compound, symmetry, system, functional, remark, result
2H-molybdenum disulphide, "P6_3/mmc, No. 194", S_Mo defect, DFT-HSE06, "The perfect crystal gains by a distortion that a defect or a carrier set off in another calculation, so it is probably unstable at 0 K, and these numbers are for the undistorted form", "zero-phonon line for hole capture in charge state -1 0.81 eV; lattice reorganization energy λ (h⁺ capture, initial q = -1) 0.04 eV; free-to-bound emission peak (radiative hole capture, initial q = -1) 0.77 eV; spectral width of the emission at room temperature (h⁺ capture, initial q = -1) 0.11 eV"
SrCuSeF, "P4/nmm, No. 129", "Tm_Sr defect, in the growth environment that most promotes this defect", r2SCAN with HSE06 band edges, further charges may be stable, charge-state +1 formation energy (E_F at the VB maximum) 0.56 eV
MgRuCuSn, "F-43m, No. 216", -, BEEF-vdW, -, min. optical phonon freq. at Γ (imag. as negative) 112.4 1/cm
TlRhF6, "C2/m, No. 12", -, r2SCAN+rVV10, -, V_zz at the Tl nucleus 20.5 ×10²¹ V/m²; thallium electric field gradient (EFG) asymmetry parameter 0.52; V_zz at the Rh nucleus 6.21 ×10²¹ V/m²; rhodium electric field gradient (EFG) asymmetry parameter 0.46
CaRu6P4, "P-6m2, No. 187", -, isotropic Eliashberg theory in r2SCAN, -, isotropic Eliashberg T_c 0.0 K
Hf2N2S, P-3m1, holes, r2SCAN + SOC, -, (PF/τ)_max (300 K) 2.8 ×10¹⁰ W/(m K² s); (PF/τ)_max (600 K) 8.5 ×10¹⁰ W/(m K² s); (PF/τ)_max (900 K) 18 ×10¹⁰ W/(m K² s)
Zr6Sn2C, "Fm-3m, No. 225", -, DFT-r2SCAN, -, absorption cross section per unit volume of a small sphere in water from 400 to 700 nm 12 μm²/μm³; absorption cross section per unit volume of a small sphere in water from 700 to 1350 nm 6.2 μm²/μm³
Zn2Ag2Al, I4/mmm, -, LDA+SOC, -, electronic density of states near the Fermi level (within about 0.2 eV) 0.288 states/eV per atom
film of ZrMo2 on Si(111), -, -, r2SCAN with HSE06 band edges, this method failed its lab check, n-type barrier height 0.26 eV; p-type barrier height 0.86 eV
Sn2PtS4Se2, Cm, -, PET-OMat-S+D3(BJ) (machine-learned potential), doubtful: it relaxed to a cell whose proportions differ from the given one's by over 8%, VRH shear modulus G 27.27 GPa; polycrystalline Young's modulus (Hill) 67.81 GPa; Poisson's ratio (Hill) 0.244
CdSnSTe, "P2_1/m, No. 11", -, WC, -, mean atomic volume 25.4 Å3/atom
Ca2BiO2(AsO4), "Cmc2_1, No. 36", -, DFT-r2SCAN, -, ρ 5.20 g/cm³; energy relative to competing phases -28 meV per atom; cohesive energy 4.94 eV per atom
Sc4SnGeN, "Cmcm, No. 63", -, DFT-r2SCAN, -, stiffness coefficient c44 36.0 GPa; stiffness coefficient c55 78.9 GPa; stiffness coefficient c66 36.6 GPa
MoB4 (molybdenum tetraboride), "P-3m1, No. 164", (01-12) facet, r2SCAN+rVV10, -, γ_surf 3.22 J/m^2
Cs3Ce2YS6, "C2/m, No. 12", -, r2SCAN+rVV10, -, total magnetic moment per atom 0.17 Bohr magnetons per atom
Ta3Pd7Au2, "I4/mmm, No. 139", -, DFT-r2SCAN, -, ⟨q_Bader⟩(Ta) 1.60 e; ⟨q_Bader⟩(Pd) -0.47 e; ⟨q_Bader⟩(Au) -0.77 e